Formula & Symmetry & Method & Remark & Result \\
\hline
Zr2S3 & P-31c & DFT-r2SCAN & - & wavelength (dip in reflectance) 560 nm; reflectance (dip in reflectance) 15 % \\
glassy Hf$_{20.3}$Al$_{6.2}$Zr$_{6.2}$Ti$_{1.7}$O$_{65.6}$ & - & r²SCAN+rVV10 & a learned potential made the glass & Cahill-Pohl minimum thermal conductivity at 300 K 1.0 W/(m K); Cahill-Pohl minimum thermal conductivity at high temperature 1.2 W/(m K); longitudinal speed of sound 5.30 km/s; transverse speed of sound 2.79 km/s \\